Calculated properties

According to r2SCAN meta-GGA, a (001) slab of LaZn2Al (Cmcm) (outermost layer LaAl, subsurface Zn) has a work function Φ of 3.1 eV.